Computed values

Crystal & Symmetry & Method & Heat of formation [eV atom⁻¹] \\
\hline
normal spinel magnesium gallate & - & SevenNet-l3i5 (machine-learned potential) & -2.13 \\
IrTeBr & C2/m & r2SCAN+rVV10 & -0.30 \\
RhPd$_2$Se$_6$ & P$\bar{3}$1m & r2SCAN & -0.38 \\
Tl$_2$CO$_3$·H$_2$O & Cm & r2SCAN & -1.11 \\
Hg$_2$CuTi & I$\bar{4}$m2 & r2SCAN & 0.15 \\
Tl$_2$NaF$_3$ & R3m & r2SCAN+rVV10 & -2.15 \\
SnMoS4 & P-6m2 & LDA & -0.54 \\
LiBOF$_2$ & Cc & PBE & -2.76 \\